DFT results

When Bi₇FeSb₂₄Se₄₈ (space group Cm) (element: Fe) is calculated with a learned potential, harmonic, at constant volume, without any electrons' part, on a structure that the potential relaxed and DFT didn't, the constant-volume heat capacity C_V at 298 K (MLIP, harmonic approximation) is 1936 J/(mol K).

We ran PET-OMat, harmonic, at constant volume, on a structure that the potential relaxed and DFT didn't on Mg₃Mn₂N₄ (space group C2/m) and found that its constant-volume heat capacity C_V at 298 K (MLIP, harmonic approximation) is 173.7 J/(mol K).

When LaCuSiTe₄ (space group P4/nbm) is calculated with PET-MAD, harmonic, at constant volume, on a structure that the potential relaxed and DFT didn't, the constant-volume heat capacity C_V at 298 K (MLIP, harmonic approximation) is 166.6 J/(mol K).

When Sc2WN4 (space group Pnma) is calculated with PET-MAD, harmonic, at constant volume, on a structure that the potential relaxed and DFT didn't, the constant-volume heat capacity C_V at 298 K (MLIP, harmonic approximation) is 126.7 J/(mol K).

When YGa₃N₄ (space group Cmc2₁) is calculated with PET-MAD, harmonic, at constant volume, on a structure that the potential relaxed and DFT didn't, the constant-volume heat capacity C_V at 298 K (MLIP, harmonic approximation) is 148.0 J/(mol K).

When Zn2V2O7 (space group P-1) is calculated with a learned potential, harmonic, at constant volume, without any electrons' part, on a structure that the potential relaxed and DFT didn't, the constant-volume heat capacity C_V at 298 K (MLIP, harmonic approximation) is 204 J/(mol K).

In the lab, Al2TiO5 (Cmcm) shows a heat capacity of 136.4 J/(mol K) (298 K). We ran a learned potential, harmonic, at constant volume, without any electrons' part, on a structure that the potential relaxed and DFT didn't on aluminum titanate (Al2TiO5) (space group C2/c) and found that its constant-volume heat capacity C_V at 298 K (MLIP, harmonic approximation) is 133.6 J/(mol K).

We ran PET-MAD, harmonic, at constant volume, on a structure that the potential relaxed and DFT didn't on Nb₇Ge (space group F4₁32) and found that its constant-volume heat capacity C_V at 298 K (MLIP, harmonic approximation) is 191.2 J/(mol K).

We ran a learned potential, harmonic, at constant volume, without any electrons' part, on a structure that the potential relaxed and DFT didn't on Al₂Ti₅N₃ (space group R3̄m) and found that its constant-volume heat capacity C_V at 298 K (MLIP, harmonic approximation) is 192 J/(mol K).

When PdAl2O4 (space group P2/m) is calculated with PET-MAD, harmonic, at constant volume, on a structure that the potential relaxed and DFT didn't, the constant-volume heat capacity C_V at 298 K (MLIP, harmonic approximation) is 118.3 J/(mol K).

When SrZr₂VN₅ (space group Pnma) is calculated with PET-MAD, harmonic, at constant volume, on a structure that the potential relaxed and DFT didn't, the constant-volume heat capacity C_V at 298 K (MLIP, harmonic approximation) is 170.1 J/(mol K).

When Au₅SbS₄ (space group P1̄) is calculated with PET-MAD, harmonic, at constant volume, on a structure that the potential relaxed and DFT didn't, the constant-volume heat capacity C_V at 298 K (MLIP, harmonic approximation) is 231 J/(mol K).

We ran PET-MAD, harmonic, at constant volume, on a structure that the potential relaxed and DFT didn't on Sr₃BiO₅ (space group Pm) and found that its constant-volume heat capacity C_V at 298 K (MLIP, harmonic approximation) is 193.5 J/(mol K).

We ran a learned potential, harmonic, at constant volume, on a structure that the potential relaxed and DFT didn't on AgCuHgSnS4 (space group I-4) and found that its constant-volume heat capacity C_V at 298 K (MLIP, harmonic approximation) is 183.2 J/(mol K).

We ran a learned potential, harmonic, at constant volume, without any electrons' part, on a structure that the potential relaxed and DFT didn't on BaLuO₂H (space group P3₁) and found that its constant-volume heat capacity C_V at 298 K (MLIP, harmonic approximation) is 95.0 J/(mol K).

We ran PET-MAD, harmonic, at constant volume, on a structure that the potential relaxed and DFT didn't on ScSbSe2 (space group P21/m) and found that its constant-volume heat capacity C_V at 298 K (MLIP, harmonic approximation) is 95.2 J/(mol K).

When NiAs-type titanium monoantimonide (TiSb) (space group P6₃/mmc) is calculated with a learned potential, harmonic, at constant volume, on a structure that the potential relaxed and DFT didn't, the constant-volume heat capacity C_V at 298 K (MLIP, harmonic approximation) is 46.8 J/(mol K).

When Ta₂IrB₂ (space group P4/mbm) is calculated with a learned potential, harmonic, at constant volume, on a structure that the potential relaxed and DFT didn't, the constant-volume heat capacity C_V at 298 K (MLIP, harmonic approximation) is 100.0 J/(mol K).

When YAlC (space group Cmcm) (element: C) is calculated with a learned potential, harmonic, at constant volume, without any electrons' part, on a structure that the potential relaxed and DFT didn't, the constant-volume heat capacity C_V at 298 K (MLIP, harmonic approximation) is 60.0 J/(mol K).

When BaAl₂ZrO₆ (space group P1̄) is calculated with PET-MAD, harmonic, at constant volume, on a structure that the potential relaxed and DFT didn't, the constant-volume heat capacity C_V at 298 K (MLIP, harmonic approximation) is 182 J/(mol K).

We ran PET-MAD, harmonic, at constant volume, on a structure that the potential relaxed and DFT didn't on Sr3Al5P (space group Pmmn) and found that its constant-volume heat capacity C_V at 298 K (MLIP, harmonic approximation) is 207.9 J/(mol K).

We ran PET-MAD, harmonic, at constant volume, on a structure that the potential relaxed and DFT didn't on Mg₂SnPBr₃ (space group P3̄m1) and found that its constant-volume heat capacity C_V at 298 K (MLIP, harmonic approximation) is 165.2 J/(mol K).

We ran PET-MAD, harmonic, at constant volume, on a structure that the potential relaxed and DFT didn't on Ba₂Al₂Te₅ (space group Pbca) and found that its constant-volume heat capacity C_V at 298 K (MLIP, harmonic approximation) is 214.2 J/(mol K).

We ran PET-MAD, harmonic, at constant volume, on a structure that the potential relaxed and DFT didn't on TaSi (space group P2₁3) and found that its constant-volume heat capacity C_V at 298 K (MLIP, harmonic approximation) is 44.6 J/(mol K).